Calculated properties

Compound & Space group & Functional & Remark & Total magnetization [μB per formula unit] \\
\hline
GeLi$_{2}$S$_{4}$Zn & I-4 & DFT-HSE06 & - & 0.00 \\
La2Mn2O5 & Ima2 & r²SCAN+U & - & 0.00 \\
CrFe$_{2}$Pd$_{8}$ & C2/m & rMS-RPBEl & not the ground state & 11.90 \\
B$_{4}$Rh$_{4}$Tm & P4$_{2}$/nmc & DFT-r2SCAN & 4f moments left out & 0.00 \\
Hf2VSe4Te2 & C2/m & v2-sregTM & another spin order may be lower & 1.47 \\
BrCs$_{2}$I$_{5}$V & I4mm & DFT-PBEsol & doubtful: it relaxed to a cell whose proportions differ from the given one's by over 8%; another spin order may be lower & 1.02 \\
FeNi$_{4}$Y & F-43m & rMS-RPBEl & another spin order may be lower & 4.57 \\
CsOSeTi & Pmm2 & PW91+U & another spin order may be lower & 1.00 \\
LaN$_{3}$Sc$_{2}$ & P2$_{1}$/m & DFT-r2SCAN & - & 0.00 \\
1T'-TaTe2 & C2/m & DFT-PBE & - & 0.00 \\
Ba$_{7}$SbSe$_{5}$ & Cmcm & r²SCAN+rVV10 & - & 0.98 \\
GeO$_{6}$Sn$_{2}$ & Pbcn & r²SCAN+rVV10 & - & 0.00 \\
AgCuZrTe3 & C2/m & r²SCAN+rVV10 & - & 0.00 \\
MoS$_{2}$Se$_{2}$V & P-6m2 & DFT (LDA) & - & 0.00 \\
trigonal bismuth phosphate & - & DFT-r2SCAN & - & 0.00 \\
BaNi$_{2}$O$_{8}$Sb$_{2}$ & R3 & revPBE & - & 0.00 \\
Ge$_{2}$TaV & P2$_{1}$/m & DFT-r2SCAN & - & 0.00 \\
HoNaO$_{2}$ & R-3m & r²SCAN0 & other calculations of this phase find no net moment & 4.0 \\
NaCl-type zirconium monoboride & - & r²SCAN+rVV10 & - & 0.00 \\
GdPdSb & P6$_{3}$mc & DFT-HSE06 & other calculations of this phase find no net moment & 7.02 \\
CrGa$_{2}$ & P6/mmm & DFT (LDA) & other calculations of this phase find no net moment & 2.78 \\
As$_{3}$Co$_{4}$La$_{2}$Sb & Amm2 & DFT-PBEsol & another spin order may be lower & 3.26 \\
CuGaPdSc & F-43m & DFT-r2SCAN & - & 0.00 \\
Mn$_{2}$OsSi & Pmmm & PBEsol+SOC & doubtful; another spin order may be lower & 2.02 \\
CoO$_{4}$Rb$_{4}$ & P-1 & r²SCAN+U & - & 0.00 \\
AuCuMgPd & I-4m2 & DFT-r2SCAN & - & 0.00 \\
HfO$_{4}$V & P2$_{1}$/c & DFT-r2SCAN & - & 1.00 \\
BiInO$_{2}$ & P2$_{1}$/m & r²SCAN+rVV10 & - & 0.00 \\
AsTeU & P4/nmm & DFT (LDA) & - & 2.16 \\
Al$_{10}$CuNi$_{2}$Zn$_{2}$ & Amm2 & DFT-PBEsol & - & 0.00 \\
Al$_{7}$LuO$_{48}$Si$_{16}$ & P1 & r²SCAN+rVV10 & - & 0.00 \\
BiInSe3 & R3m & r²SCAN+rVV10 & - & 0.00 \\